Formula	Space group	Case	Theory	Conduction-band deformation potential [eV]
monoclinic K2GaAlSn4	P2_1	temperature: 900, bands: hse06, carriers: electrons, doping: 19	strained cells' levels (r2SCAN, without spin-orbit coupling)	1.8